Computed values

1. BiMgVO5 (No. 14): r²SCAN+U cell volume V (Z = 4) 445.4 Å³
2. ScInS2 (No. 194): PBEsol cell volume V 171.5 Å³, number of atoms in the cell 8
3. Al2CTe (No. 160): PBEsol cell volume V (hexagonal axes, Z = 3) 227.4 Å³
4. ordered SnSi1.5Ge0.5C2 (No. 156): r²SCAN cell volume V (10 atoms) 145.0 Å³